Simulation summary

Within r²SCAN, Y<sub>3</sub>FePt<sub>12</sub> (space group P4/mmm) is found to have a volume of the unit cell of 265.1 Å³ and a number of atoms in the cell of 16. Within r2SCAN+SOC, Ti<sub>2</sub>TaAl<sub>3</sub> (space group Cmmm) is found to have a cell volume of 193.8 Å³ and a number of atoms in the cell of 12. Sr<sub>3</sub>MnN<sub>3</sub> (space group P6<sub>3</sub>/m) was studied in r²SCAN, where its cell volume equals 266.1 Å³, its number of atoms in the cell equals 14 and its volume per atom equals 19.01 Å³. Within r²SCAN, Li2HfZn3 (space group P4/mmm) is found to have a conventional cell volume (6 atoms) of 92.44 Å³ and a volume per atom of 15.41 Å³. Within HSE, Co<sub>2</sub>Pd<sub>2</sub>Ni<sub>5</sub> (space group C2/m) (remark: doubtful: the cell isn't fully relaxed) is found to have a volume of the conventional unit cell (18 atoms) of 229.0 Å³ and a volume per atom of 12.72 Å³. Within MACE-MPA-0 (machine-learned potential), BaIn<sub>2</sub>O<sub>2</sub> (space group I4<sub>1</sub>/amd) is found to have a volume of the conventional unit cell of 455.3 Å³ and a number of formula units Z of 4. Rb<sub>2</sub>PdS (space group Cmcm) was studied in HSE, where its unit cell volume (Z = 4) equals 452.8 Å³ and its volume per atom equals 28.30 Å³. Within MACE-MPA-0 (machine-learned potential), Pt<sub>2</sub>Cu (space group I4/mmm) is found to have a volume of the unit cell (Z = 2) of 86.79 Å³ and a volume per atom of 14.46 Å³. Within r2SCAN+D3(BJ), CdI2-type magnesium iodide (space group P-3m1) is found to have a conventional cell volume of 102.9 Å³ and a number of atoms in the cell of 3. Within SevenNet-0 (machine-learned potential), AlMo (space group P2/m) is found to have a conventional cell volume of 94.96 Å³ and a number of formula units Z of 3. Within GGA-PBEsol, HfSnSe<sub>4</sub> (space group Cmmm) is found to have a volume of the conventional unit cell (Z = 2) of 315.1 Å³. hafnium trisulfide (space group P2<sub>1</sub>/m) was studied in PBE+D3(BJ), where its cell volume equals 158.8 Å³ and its number of formula units Z equals 2. Li2In2AlGe2As (space group Imm2) was studied in r²SCAN, where its unit-cell volume equals 345.9 Å³ and its number of formula units Z equals 2. Within r²SCAN, Mg<sub>3</sub>Rh<sub>4</sub>Cu (space group Pmmm) is found to have a cell volume V of 113.2 Å³ and a number of atoms in the cell of 8. Within revPBE+D3, corundum-type V2O3 (space group R-3c) is found to have a conventional cell volume (hexagonal axes, Z = 6) of 288.6 Å³ and a volume per atom of 9.620 Å³. Within MACE-MPA-0 (machine-learned potential), Na<sub>2</sub>TaNbO<sub>6</sub> (space group R3) is found to have a unit cell volume (hexagonal axes) of 372.2 Å³ and a number of formula units Z of 3.